## PuCuKSeS₂ (space group P2₁/m)
r2SCAN+rVV10 results
transport spin polarisation: -33 %

## V₆MgO₁₅ (space group Cm)
r2SCAN+U results
transport spin polarisation: 100 %